Computed values

Within r2SCAN meta-GGA, tetragonal La$_{2}$Zn$_{3}$InGa$_{4}$ (P$\bar{4}$m2, no. 115) is found to have a distance to the convex hull of 13 meV per atom, a cohesive energy of 3.17 eV/atom, a N(E$_{F}$) of 0.27 per eV per atom, an unrenormalized Sommerfeld coefficient γ$_{0}$ of 6.4 mJ/(mol K²) and a density of 7.06 g/cc.
Within r2SCAN+rVV10, tetragonal OsOCl$_{4}$ (I4/m, no. 87) is found to have a distance to the convex hull of 0.0 meV per atom, a cohesive energy of 3.51 eV/atom, a N(E$_{F}$) of 0.11 per eV per atom, an unrenormalized Sommerfeld coefficient γ$_{0}$ of 1.56 mJ/(mol K²), a density of 4.46 g/cc and a SOC-corrected formation energy of -0.734 eV/atom.
Within r2SCAN meta-GGA, orthorhombic Ca$_{3}$LaAu$_{2}$ (Pmc2$_{1}$, no. 26) is found to have a distance to the convex hull of 27 meV per atom, a cohesive energy of 3.45 eV/atom, a N(E$_{F}$) of 0.63 per eV per atom, an unrenormalized Sommerfeld coefficient γ$_{0}$ of 8.82 mJ/(mol K²), a density of 5.97 g/cc and a SOC-corrected formation energy of -0.635 eV/atom.
orthorhombic La$_{3}$Mg$_{4}$Ni$_{4}$ (Immm, no. 71) was studied in r2SCAN meta-GGA, where its distance to the convex hull equals 53 meV per atom, its cohesive energy equals 3.56 eV/atom, its N(E$_{F}$) equals 0.56 per eV per atom, its unrenormalized Sommerfeld coefficient γ$_{0}$ equals 14.6 mJ/(mol K²) and its density equals 5.38 g/cc.
Within r2SCAN meta-GGA, tetragonal ThPt$_{2}$Ge$_{2}$ (P4/nmm, no. 129) is found to have a distance to the convex hull of 0.0 meV per atom, a cohesive energy of 6.00 eV/atom, a N(E$_{F}$) of 0.34 per eV per atom, an unrenormalized Sommerfeld coefficient γ$_{0}$ of 4.05 mJ/(mol K²), a density of 13.38 g/cc and a SOC-corrected formation energy of -0.973 eV/atom.
Within r2SCAN meta-GGA, A15 V$_{3}$Pd (Pm$\bar{3}$n, no. 223) is found to have a distance to the convex hull of 4 meV per atom, a cohesive energy of 4.69 eV/atom, a N(E$_{F}$) of 0.87 per eV per atom, an unrenormalized Sommerfeld coefficient γ$_{0}$ of 8.20 mJ/(mol K²) and a density of 7.79 g/cc.
Within r2SCAN meta-GGA, orthorhombic Ti$_{4}$Nb$_{4}$Pt (Fmmm, no. 69) is found to have a distance to the convex hull of 91 meV per atom, a cohesive energy of 5.79 eV/atom, a N(E$_{F}$) of 1.00 per eV per atom, an unrenormalized Sommerfeld coefficient γ$_{0}$ of 21.33 mJ/(mol K²), a density of 8.15 g/cc and a SOC-corrected formation energy of -0.219 eV/atom.
La3RhSn5 (P-62m) was studied in r2SCAN meta-GGA, where its distance to the convex hull equals 70 meV per atom, its cohesive energy equals 4.50 eV/atom, its N(E$_{F}$) equals 0.73 per eV per atom, its unrenormalized Sommerfeld coefficient γ$_{0}$ equals 15.57 mJ/(mol K²), its density equals 7.47 g/cc and its SOC-corrected formation energy equals -0.771 eV/atom.
Within r2SCAN meta-GGA, tetragonal SrMg$_{2}$Ga (P4/nmm, no. 129) is found to have a distance to the convex hull of 52 meV per atom, a cohesive energy of 2.25 eV/atom, a N(E$_{F}$) of 0.46 per eV per atom, an unrenormalized Sommerfeld coefficient γ$_{0}$ of 4.40 mJ/(mol K²) and a density of 3.14 g/cc.
hexagonal Ti$_{10}$In$_{3}$Sb$_{3}$ (P$\bar{6}$2m, no. 189) was studied in r2SCAN meta-GGA, where its distance to the convex hull equals 53 meV per atom, its cohesive energy equals 4.22 eV/atom, its N(E$_{F}$) equals 0.63 per eV per atom, its unrenormalized Sommerfeld coefficient γ$_{0}$ equals 23.8 mJ/(mol K²), its density equals 6.53 g/cc and its SOC-corrected formation energy equals -0.370 eV/atom.
Within r2SCAN meta-GGA, cubic Ti$_{4}$Co$_{7}$Si$_{6}$ (Im$\bar{3}$m, no. 229) is found to have a distance to the convex hull of 20 meV per atom, a cohesive energy of 5.35 eV/atom, a N(E$_{F}$) of 0.59 per eV per atom, an unrenormalized Sommerfeld coefficient γ$_{0}$ of 23.6 mJ/(mol K²) and a density of 6.25 g/cc.
MoNiIr2 (I4/mmm) was studied in r2SCAN meta-GGA, where its distance to the convex hull equals 50 meV per atom, its cohesive energy equals 6.35 eV/atom, its N(E$_{F}$) equals 0.88 per eV per atom, its unrenormalized Sommerfeld coefficient γ$_{0}$ equals 8.24 mJ/(mol K²), its density equals 16.4 g/cc and its SOC-corrected formation energy equals -0.225 eV/atom.